DFT results

| Compound | Symmetry | Functional | Remark | Net magnetic moment [μB/formula unit] |
|---|---|---|---|---|
| MnPd2 | I4/mmm, no. 139 | DFT (r2SCAN) | - | 0.00 |
| VCo4Al3 | P4/mmm | LDA+SOC | another spin order may be lower | 1.09 |